{"formula": "PtNi₂Sc₅", "sg": "I4/mcm, #140", "xc": "DFT (r2SCAN)", "conventional cell volume (Z = 4) [Å³]": 598.7}
{"formula": "Li₃SbSe₄", "sg": "I-42m, #121", "xc": "r²SCAN+SOC", "cell volume [Å³]": 405.5, "number of formula units Z": 2}
{"formula": "Au₂BaO₂", "sg": "I4₁/amd, #141", "xc": "DFT (r2SCAN)", "volume of the unit cell (Z = 4) [Å³]": 383.2, "volume per atom [Å³]": 19.16}
{"formula": "In₃GaN₄", "sg": "P-43m, #215", "xc": "PBE+D3(BJ)", "unit cell volume [Å³]": 118.3, "number of formula units Z": 1}